Computed values

C16H18O3 (P21, monoclinic) was studied in r²SCAN+rVV10, where its energy above hull equals 176 meV/atom, its cohesive energy equals 4.89 eV/atom and its density equals 1.34 g/cm³.